DFT (r2SCAN) predicts that a ZrSi$_{2}$ contact to Si(110), with interfacial Zn has a specific interface energy γ$_{i}$ of 1.24 J/m².
DFT (r2SCAN) predicts that InLiSi$_{2}$O$_{6}$ [C2/c] has a vibrational Helmholtz energy A$_{vib}$ at 50 K of 89 meV per atom, a vibrational Helmholtz energy A$_{vib}$ at 100 K of 88 meV per atom, a vibrational Helmholtz energy A$_{vib}$ at 200 K of 81 meV per atom, a vibrational Helmholtz energy A$_{vib}$ at 298 K of 69 meV per atom, a vibrational Helmholtz energy A$_{vib}$ at 600 K of -2 meV per atom and a vibrational Helmholtz energy A$_{vib}$ at 1000 K of -147 meV per atom.
DFT (r2SCAN) gives Co$_{7}$Cr [P-6m2] (remark: doubtful) a mean density of states in a window of roughly ±0.2 eV centred on E$_{F}$ of 0.763 states/eV per atom, a spin polarization P close to the Fermi level of -62.73 %, a Hill shear modulus of 87.72 GPa, a VRH-averaged elastic modulus E of 208.8 GPa, an elastic constant C$_{11}$ of 336.4 GPa and an elastic constant C$_{12}$ of 198.8 GPa.
DFT (r2SCAN) predicts that ZrHfO$_{4}$ [P2$_{1}$] has a spin-orbit-corrected cohesive energy E$_{coh}$ of 7.58 eV per atom.
DFT (r2SCAN) predicts that Ag$_{2}$SrSe$_{2}$ [P-3m1] has a formation energy per atom of -1.03 eV per atom.
DFT (r2SCAN) gives a random alloy of CuGaS1.5Se0.5 [I-42d] a formation energy per atom of -0.67 eV per atom.
DFT (r2SCAN) predicts that Ba2SrCaCu [P4/mmm] has a calculated bandgap energy of 0.00 eV.
DFT (r2SCAN) gives Tl$_{3}$AsS$_{3}$ [R3m] an ordinary index of refraction n$_{o}$ (E ⊥ c) of 3.060 and a refractive index for light polarized along the c axis of 2.853.
DFT (r2SCAN) predicts that Sr2RhIr3Ga4 [P-4m2] has a formation energy per atom of -0.66 eV per atom.
DFT (r2SCAN) predicts that Fe$_{20}$Nb$_{3}$B$_{6}$ [Fm-3m] has a maximum local magnetic moment of 2.47 μ_B, a J$_{s}$ of 1.60 T, a Fermi-level spin polarization magnitude of 55 % and a FM stabilisation energy against the most favourable competing order of 152 meV per magnetic atom.
r²SCAN+U gives Ni$_{3}$Mn$_{2}$VP$_{6}$O$_{24}$ [R3] a PDOS(E$_{F}$) of nickel 3d orbitals per eV per atom of Ni of 0.41, a PDOS(E$_{F}$) of manganese 3d orbitals per eV per atom of Mn of 0.81, a PDOS(E$_{F}$) of vanadium 3d orbitals per eV per atom of V of 0.084, a PDOS(E$_{F}$) of phosphorus 3p orbitals per eV per atom of P of 0.012 and a PDOS(E$_{F}$) of oxygen 2p orbitals per eV per atom of O of 0.26.
DFT (r2SCAN) predicts that MnK$_{5}$H$_{8}$ [Cmmm] has an effective electron mass in the a direction of 1.9 m₀, an effective electron mass in the b direction of 2.1 m₀ and an electron effective mass along c of 14 m₀.
r²SCAN+U+rVV10 gives Cu$_{2}$Rb$_{3}$Br$_{7}$ [Ccce] an E_above_hull of 0.0 meV per atom and a mass per unit volume of 4.28 g cm⁻³.
DFT (r2SCAN) gives Fe4Ni15Ru [P4/mmm] a J$_{s}$ of 1.35 T and a spin polarisation P(E$_{F}$) of -54 %.
DFT (r2SCAN) predicts that Ta$_{3}$HfLaO$_{11}$ [C2] has a mean atomic volume of 13.3 A^3/atom.
r²SCAN with HSE06 band edges predicts that a Sr-on-Ti antisite (Sr$_{Ti}$) in TiSrO$_{3}$ [P4mm] (remark: further charges may be stable; By its imaginary polar vibration the perfect crystal would distort at 0 K, and these numbers are for the undistorted form) has a number of unpaired electrons per defect of charge -1 of 1 and a number of unpaired electrons per defect of charge -2 of 0.00.
r²SCAN+rVV10 shifted to the HSE06 gap gives C6H10CuLi2O11 [P-1] a RI (long-wavelength limit) of 1.55, an ε$_{∞}$ of 2.40, a n(589 nm) of 1.56, a long-wavelength birefringence of 0.199, a Δn(589 nm) of 0.210 and a V$_{d}$ of 61.
hybrid DFT (HSE06) predicts that As$_{2}$SO$_{6}$ [P2$_{1}$2$_{1}$2] has an ε$_{∞}$ of 3.16, a refraction index of 1.78, a Δn of 0.172, a sub-bandgap reflectance of 0.078 and a high-frequency polarizability α$_{∞}$ of 12.5 Å³ per formula unit.
r²SCAN+U shifted to the HSE06 gap gives MoY$_{2}$LiO$_{6}$ [P2$_{1}$/c] a calculated optical absorption onset relative to E$_{g}$ of 0.08 eV, an absorption threshold for vertical transitions at α = 10 μm⁻¹ of 3.93 eV, an absorption coefficient at 589 nm from direct transitions of 6.3 per μm and an ideal PCE at 0.5 μm absorber thickness (direct transitions only) of 15.8 %.
r²SCAN+rVV10 gives C$_{10}$H$_{8}$Br$_{2}$CdCl$_{2}$N$_{2}$ [P2$_{1}$/c] an energy offset between the first and second valence bands of 0.00 eV.
HSE06+D3(BJ) gives Sn2STeSe2 [Cm, no. 8] a frequency of the lowest Γ-point optical mode (negative values denote imaginary frequencies) of 44.86 cm⁻¹.
r²SCAN+D3(BJ) predicts that PdHF6 [C2/m] (+0.75% biaxial strain in the (001) plane) has a mean atomic volume of 11.7 A^3/atom.
PET-MAD-S 1.6 (machine-learned potential) predicts that K$_{2}$H$_{4}$CdCr$_{2}$O$_{10}$ [P-1] has a bulk modulus B of 37 GPa.
DFT (PBEsol) gives Mo4CuGa [I422] a frequency of the lowest Γ-point optical mode (negative values denote imaginary frequencies) of 115.8 cm⁻¹, a phonon-limited in-plane resistivity ρ$_{ab}$ at 300 K of 98.67 uOhm cm, an e-ph resistivity at 300 K (I ∥ c) of 58.79 uOhm cm, an EPC constant λ of 0.467 and an average distance an electron travels between collisions at 300 K of 3.073 nm.